Simulation summary

Crystal, Space group, Theory, Result
AgBSe2, P-1, r2SCAN+rVV10, energy above hull 144 meV/atom; cohesive energy 3.75 eV/atom; density 4.61 g/cm³
Tl3Mg2Cl7, Cmmm, r2SCAN+rVV10, energy above hull 21 meV/atom; cohesive energy 3.38 eV/atom; density 5.05 g/cm³; formation energy with spin-orbit coupling -1.675 eV/atom